At the r²SCAN level, titanium platinum antimonide (TiPt6Sb) in P4/mmm shows a quadrupole coupling size (Sb) of 38.7 MHz and a highest NQR line (Sb) of 11.6 MHz.

According to r2SCAN+U+rVV10, Ag3MnBr6Cl2 in C2/m has a quadrupole coupling size (Cl) of 38.6 MHz and a highest NQR line (Cl) of 20.0 MHz.

At the r2SCAN+rVV10 level, cesium copper manganese selenide (Cs2CuMnSe4) in Fddd shows a quadrupole coupling size (Cu) of 1.19 MHz, a highest NQR line (Cu) of 0.597 MHz, a field gradient Vzz (Mn) of -0.24 ×10²¹ V/m², a field gradient's asymmetry (Mn) of 0.34, a quadrupole coupling size (Mn) of 1.92 MHz and a highest NQR line (Mn) of 0.563 MHz.

According to r²SCAN, intermetallic Mg2Ni3Sn3 in P63/mcm has a quadrupole coupling size (Ni) of 6.76 MHz, a highest NQR line (Ni) of 3.73 MHz, a field gradient Vzz (Sn) of 17.4 ×10²¹ V/m² and a field gradient's asymmetry (Sn) of 0.84.

At the r²SCAN level, Ca4La2As3O2 in I4/mmm shows a quadrupole coupling size (La) of 66.0 MHz, a highest NQR line (La) of 14.1 MHz, a field gradient Vzz (O) of -0.43 ×10²¹ V/m², a field gradient's asymmetry (O) of 0.00, a quadrupole coupling size (O) of 0.263 MHz and a highest NQR line (O) of 0.079 MHz.

According to r²SCAN, intermetallic CaLaPtCu in Amm2 has a quadrupole coupling size (La) of 30.4 MHz, a highest NQR line (La) of 5.87 MHz, a field gradient Vzz (Cu) of -3.69 ×10²¹ V/m², a field gradient's asymmetry (Cu) of 0.38, a quadrupole coupling size (Cu) of 19.6 MHz and a highest NQR line (Cu) of 10.0 MHz.

At the r²SCAN level, intermetallic VCr14Mn in Cmmm shows a quadrupole coupling size (Mn) of 11.2 MHz and a highest NQR line (Mn) of 3.29 MHz.

According to r²SCAN, NaBa3RhO6 in R-3c has a quadrupole coupling size (Ba) of 80.1 MHz, a highest NQR line (Ba) of 42.2 MHz, a field gradient Vzz (Rh) of 14.6 ×10²¹ V/m², a field gradient's asymmetry (Rh) of 0.26, a field gradient Vzz (O) of 9.21 ×10²¹ V/m² and a field gradient's asymmetry (O) of 0.44.

According to r²SCAN, titanium tantalum silicide (TiTa2Si) in Cmcm has a quadrupole coupling size (Ta) of 758 MHz, a highest NQR line (Ta) of 146 MHz, a field gradient Vzz (Si) of 1.34 ×10²¹ V/m² and a field gradient's asymmetry (Si) of 0.99.

According to r²SCAN, La3CoWO6S3 in P63/m has a quadrupole coupling size (O) of 2.29 MHz, a highest NQR line (O) of 0.614 MHz, a field gradient Vzz (S) of -9.67 ×10²¹ V/m², a field gradient's asymmetry (S) of 0.21, a quadrupole coupling size (S) of 16.2 MHz and a highest NQR line (S) of 8.17 MHz.

At the r²SCAN level, gadolinium nickel aluminum sulfide (Gd3NiAlS7) in P63 shows a quadrupole coupling size (Ni) of 4.88 MHz, a highest NQR line (Ni) of 2.44 MHz, a field gradient Vzz (Al) of -0.167 ×10²¹ V/m², a field gradient's asymmetry (Al) of 0.02, a quadrupole coupling size (Al) of 0.593 MHz and a highest NQR line (Al) of 0.178 MHz.

According to r²SCAN, CdGaON in Pca21 has a quadrupole coupling size (N) of 0.120 MHz and a highest NQR line (N) of 0.109 MHz.

According to r²SCAN, Li2Ba2TeO6 in R-3m has a quadrupole coupling size (O) of 6.19 MHz and a highest NQR line (O) of 1.86 MHz.

At the r²SCAN level, intermetallic TiTa2Rh9 in P4/mmm shows a quadrupole coupling size (Ta) of 58.8 MHz and a highest NQR line (Ta) of 12.6 MHz.

According to r²SCAN, LiURuO6 in P-31c has a quadrupole coupling size (Ru) of 9.72 MHz, a highest NQR line (Ru) of 2.91 MHz, a field gradient Vzz (O) of 6.29 ×10²¹ V/m², a field gradient's asymmetry (O) of 0.37, a quadrupole coupling size (O) of 3.89 MHz and a highest NQR line (O) of 1.14 MHz.

According to r²SCAN, Cr2BeB2 in P4/mbm has a quadrupole coupling size (Be) of 0.118 MHz, a highest NQR line (Be) of 0.059 MHz, a field gradient Vzz (B) of 0.38 ×10²¹ V/m², a field gradient's asymmetry (B) of 0.97, a quadrupole coupling size (B) of 0.373 MHz and a highest NQR line (B) of 0.214 MHz.

At the r²SCAN level, KMg(NH)(NH2) in Pnma shows a quadrupole coupling size (Mg) of 6.12 MHz and a highest NQR line (Mg) of 1.77 MHz.

According to r²SCAN, intermetallic CrNiPdPt in I-4m2 has a quadrupole coupling size (Ni) of 3.25 MHz, a highest NQR line (Ni) of 1.78 MHz, a field gradient Vzz (Pd) of 4.16 ×10²¹ V/m², a field gradient's asymmetry (Pd) of 0.23, a quadrupole coupling size (Pd) of 66.4 MHz and a highest NQR line (Pd) of 19.7 MHz.

At the r²SCAN level, intermetallic Nb8V2Mo in C2/m shows a quadrupole coupling size (Mo) of 1.13 MHz and a highest NQR line (Mo) of 0.337 MHz.

At the r2SCAN+rVV10 level, C10H10F4N3NbO in Cc shows a quadrupole coupling size (O) of 0.538 MHz and a highest NQR line (O) of 0.150 MHz.

At the r2SCAN+rVV10 level, lanthanum bismuth nitride (La4Bi2N) in I4/mmm shows a quadrupole coupling size (N) of 2.23 MHz and a highest NQR line (N) of 1.67 MHz.

According to r²SCAN, intermetallic Hf2TiPd3 in Cmmm has a quadrupole coupling size (Ti) of 9.41 MHz and a highest NQR line (Ti) of 1.87 MHz.

At the r2SCAN+U level, barium niobium vanadium oxide (BaNbV2O8) in P-3m1 shows a quadrupole coupling size (Nb) of 9.48 MHz, a highest NQR line (Nb) of 1.58 MHz, a field gradient Vzz (V) of -0.26 ×10²¹ V/m², a field gradient's asymmetry (V) of 0.00, a quadrupole coupling size (V) of 0.322 MHz and a highest NQR line (V) of 0.069 MHz.

According to r2SCAN+U, strontium cerium tantalum oxide (Sr2CeTaO6) in P21/c has a quadrupole coupling size (Ta) of 374 MHz and a highest NQR line (Ta) of 75.7 MHz.